DFT results

Task: estimate the HSE06 result for Zn4Se3S (P-43m).
Answer: Nv*K* (electrons, HSE06) 1, HSE06 electron effective mass along the lightest direction 0.16 m₀, largest principal electron effective mass (HSE06) 0.16 m₀, minimum vertical separation between the two lowest conduction bands near the CBM (HSE06) 1.17 eV, assured Nv*K* for electrons (HSE06) 1 and assured HSE06 electron DOS effective mass 0.15 m₀